First-principles data

r2SCAN run on Ac2O2Te (P-3m1) finished: unit cell volume = 125.5 Å³, number of formula units Z = 1
PET-MAD-S 1.6 (machine-learned potential) run on CdZn3S4 (P-4m2) finished: volume of the unit cell = 167.3 Å³, number of atoms in the cell = 8, volume per atom = 20.91 Å³
r2SCAN run on ZrTiTa2V4Ge4 (Pmm2) finished: unit cell volume = 186.0 Å³, number of formula units Z = 1
PBEsol run on Sr2AlO3H (#107) finished: unit-cell volume = 178.1 Å³, number of formula units Z = 2
PET-OMAD-S+D3(BJ) (machine-learned potential) run on C2H6IAs (#61) finished: conventional cell volume = 966.1 Å³, number of formula units Z = 8
r2SCAN run on SnGe (#119) finished: volume of the conventional unit cell (4 atoms) = 92.40 Å³
GFN1-xTB (tight binding) run on β-SiC finished: unit cell volume (8 atoms) = 90.17 Å³
LDA run on LiLuS2 (#141) finished: volume of the conventional unit cell = 290.5 Å³, number of atoms in the cell = 16